Simulation summary

TiAg₂ (P4/nmm) by SevenNet-l3i5 (machine-learned potential) => lowest zone-center optical phonon frequency (negative if imaginary) 58.84 cm^-1
Ti₂MoGa (P4/mmm) by DFT-r2SCAN => real part ε1 of the complex permittivity for 633 nm light 8.1, imaginary part of the dielectric function at 633 nm 27
BiTiWO₆ (C2) by r2SCAN+U => energy above the hull (EAH) 59 meV per atom, D_calc 7.63 g cm⁻³
Ca₂PdAg (P2₁/m) by DFT-r2SCAN => shear modulus μ 19.8 GPa, elastic modulus 52.0 GPa, Poisson coefficient 0.31, D_calc 4.91 g cm⁻³, incompressibility K 45.1 GPa, universal anisotropy index A^U 0.60